Simulation summary

DFT-PBEsol gives Pb2ZnNSb in P21/m a volume of the unit cell (10 atoms) of 240.1 Å³.

DFT-r2SCAN gives YGe3 in Cmcm a unit cell volume (16 atoms) of 330.9 Å³.

DFT-r2SCAN predicts that RbBaBiF6 in P3 has a unit-cell volume (9 atoms) of 155.0 Å³.

r2SCAN+rVV10 gives Ca2Ni3Ga in R-3m a volume of the unit cell (hexagonal axes) of 285.6 Å³ and a number of atoms in the cell of 18.